Compound; Symmetry; Method; Remark; Result
tetragonal BaPt2GaSi; No. 129; DFT-r2SCAN; -; "interband ε2 at 3 eV 5.7; interband ε2 at 5 eV 6.2"
monoclinic InNbO4; No. 13; G0W0 with the Bethe-Salpeter equation (from r2SCAN); estimated for the indirect exciton, with the direct one at 4.64 eV; computed optical band gap (G0W0-BSE) 4.49 eV
ZnTiSb(PO4)3; R3c; DFT-r2SCAN; -; E_f -2.3 eV atom⁻¹
amorphous Hf50Si50 oxynitride with 50% N; -; r2SCAN+rVV10; "a learned potential made the glass; this method failed its lab check; its conductivities tend to be low"; "Allen-Feldman thermal conductivity at 100 K 0.308 W/mK; Allen-Feldman thermal conductivity at 150 K 0.439 W/mK; Allen-Feldman thermal conductivity at 200 K 0.545 W/mK; Allen-Feldman thermal conductivity at 250 K 0.628 W/mK; Allen-Feldman thermal conductivity at 400 K 0.779 W/mK; Allen-Feldman thermal conductivity at 500 K 0.832 W/mK"